Computed values

compound & symmetry & functional & result \\
\hline
Ruddlesden-Popper Ca$_3$Ti$_2$O$_7$ & - & r²SCAN & cell volume 571.2 Å³; number of atoms in the cell 48 \\
Au2NiAg & F-43m & optB88-vdW & volume of the unit cell 258.2 Å³; number of atoms in the cell 16 \\
VPd$_2$Au & Fmmm, orthorhombic & PET-OMat-S (machine-learned potential) & unit-cell volume 246.0 Å³; number of atoms in the cell 16 \\
SrAuCuSi$_2$ & I$\bar{4}$m2, tetragonal & PET-OMAD-S (machine-learned potential) & volume of the conventional unit cell 180.9 Å³; number of formula units Z 2 \\